DFT results

Crystal & Space group & System & Method & Remark & Result \\
\hline
CsBe4As3 & P4/mmm & - & DFT-HSE06 & - & calculated band gap E$_g$ 1.2 eV \\
AuAl & P4/nmm & neutral C interstitial, 32-atom cell & DFT-PBEsol & - & near-Fermi-level density of states (DOS, window half-width ≈ 0.4 eV) 0.227 states/eV per atom \\
SrCr$_4$N$_4$ & I4/m, no. 87 & double counting: fixed, bands: r2scan, kelvin: 600 & r2SCAN+DMFT at 600 K with a fixed double counting, paramagnetic & - & DMFT-calculated electronic gap of the paramagnet 0.0 eV; largest PM-state long-lived site magnetic moment along one axis calculated with DMFT 1.02 μ_B; max. local √⟨m_z²⟩ (DMFT) 2.21 μ_B \\
PdSe$_6$Cl$_2$ & P2$_1$/c, no. 14 & - & r2SCAN+rVV10 & - & b-axis hole mass m$_h$,b 2.1 m_0; effective mass of holes at an angle of 16° to [101] 2.6 m_0; effective mass of holes at 26° to the a-axis 3.3 m_0 \\
1T-HfSe$_2$ & P-3m1, no. 164 & - & HSE06+D3(BJ) & without LO-TO splitting & highest-frequency Γ mode without LO–TO splitting 235 cm-1 \\
CaAs$_2$O$_6$ & P-31m, no. 162 & substitutional molybdenum impurity at the arsenic site, growth conditions most conducive to defect formation & r2SCAN with HSE06 band edges & - & formation energy in the +1 charge state with the Fermi level at the valence band maximum -1.60 eV; formation energy in the 0 charge state with the Fermi level at the valence band maximum 1.47 eV; formation energy in the -1 charge state with the Fermi level at the valence band maximum 6.14 eV; formation energy in the -2 charge state with the Fermi level at the valence band maximum 12.29 eV \\
Ti$_3$Cu$_4$ contact on Si (001) & - & - & r2SCAN with HSE06 band edges & this method failed its lab check & n-SBH 0.34 eV; p-SBH 0.78 eV \\
LaNi$_5$In & P6$_3$/mmc, no. 194 & - & DFT-r2SCAN & - & 5d-projected local density of states at the Fermi level per eV per lanthanum atom 0.37; 4f-projected local density of states at the Fermi level per eV per lanthanum atom 0.070; 3d-projected local density of states at the Fermi level per eV per nickel atom 0.84; 5s-projected local density of states at the Fermi level per eV per indium atom 0.078; 5p-projected local density of states at the Fermi level per eV per indium atom 0.32 \\
Pd$_3$Cu$_2$ & P4/mmm, no. 123 & - & SevenNet-0 (machine-learned potential) & - & volume per atom 14 Å³/atom \\
Tb$_4$IrIn & F-43m, no. 216 & - & DFT-r2SCAN & - & free-carrier plasma frequency 1.52 eV; √⟨v_F²⟩ 1.94 ×10⁵ m/s; ρ$_{0λ}$ product 45.3 ×10⁻¹⁶ Ω m² \\
Ga$_2$Se$_3$ & I4$_1$md, no. 109 & electron carriers & HSE06 + spin-orbit coupling & - & peak thermoelectric power factor per relaxation time at room temperature 12 ×10¹⁰ W/(m K² s); peak thermoelectric power factor per relaxation time at 600 K 33 ×10¹⁰ W/(m K² s); peak thermoelectric power factor per relaxation time at 900 K 52 ×10¹⁰ W/(m K² s) \\
ordered ZrTe$_{0.5}$S$_{1.5}$ & C2/m, no. 12 & holes in the valence band & r2SCAN + spin-orbit coupling & The undoped crystal's own electrons and holes change the coefficient by 10 μV/K or more up to 10¹⁹ per cm³ at 300 K, up to 10²⁰ at 600 K and up to 10²⁰ at 900 K, and the second set's often at heavier doping and lower temperature too. Those values hang on the gap, and on giving electrons and holes the same relaxation time. r2SCAN usually makes a gap too narrow. HSE06 gives these bands a gap of 0.39 eV & (S²σ/τ)_max at T = 900 K subject to abs(S) ≥ 100 μV/K 15 ×10¹⁰ W/(m K² s) \\
C$_{13}$H$_{18}$N$_2$O$_3$Sn & P-1, no. 2 & - & r2SCAN+rVV10 & - & minimum H–C interatomic distance 1.08 Å; minimum C–O interatomic distance 1.28 Å; minimum N–C interatomic distance 1.30 Å; first-neighbor distance r(C–C) 1.37 Å; minimum Sn–C interatomic distance 2.13 Å \\
Na5V3F12 & P-62m & - & r2SCAN+U & - & V 3d orbital occupancy per atom 3.2; V 3d-band center vs. E$_F$ (occupied states) -1.86 eV; F 2p orbital occupancy per atom 5.7; F 2p-band center vs. E$_F$ (occupied states) -6.21 eV \\
CaCo$_2$F$_6$ & P-31m, no. 162 & temperature: 300 K & r2SCAN+U & - & frequency below which phonons contribute 50% of κ$_L$ in 100 nm grains 92 cm-1; frequency below which phonons contribute 90% of κ$_L$ in 100 nm grains 231 cm-1 \\
Hg3ZrS2Cl6 & P21/c & (001) surface, ending in Hg over SCl, from the bulk band edges & DFT-HSE06 & - & E$_{vac}$ − E$_{CBM}$ 3.8 eV \\
C16H10ZnN4O2 & P-1 & - & r2SCAN+D3(BJ) & doubtful: it relaxed to a cell whose proportions differ from the given one's by over 8%; without LO-TO splitting & highest-frequency Γ mode without LO–TO splitting 3208 cm-1 \\
AgTa$_3$O$_8$ & Ibam, no. 72 & - & DFT-r2SCAN & - & shear elastic modulus 88 GPa; Young's modulus E 233 GPa \\
NbW$_3$ & P4/mmm, no. 123 & - & DFT (LDA) & - & lowest zone-center optical phonon frequency (negative if imaginary) 150.2 cm-1 \\
KC$_2$Sb & Immm, no. 71 & - & DFT-r2SCAN & - & bulk modulus K 47 GPa \\
Ti$_8$C$_5$ & R-3m, no. 166 & - & r2SCAN with the coupling to phonons & - & Sommerfeld coefficient γ (r2SCAN, SOC-corrected where applicable) 10.99 mJ/(mol K²) \\
a-Ge$_{26}$S$_{74}$ & - & - & a learned potential & - & density 2.269 g/cc; atomic density (N) 32.07 atoms/nm³; average number of nearest neighbors per atom 2.529 \\
La$_6$AgSb$_5$ & I4/mmm, no. 139 & - & DFT-r2SCAN & the magnetic order is undecided & magnetization M 0.0 Bohr magnetons per atom \\
Sr$_3$Ir$_2$O$_7$ & I4/mmm, no. 139 & - & DFT-r2SCAN & - & imaginary part of the dielectric constant due to interband transitions at 3 eV 3.0; imaginary part of the dielectric constant due to interband transitions at 5 eV 2.2 \\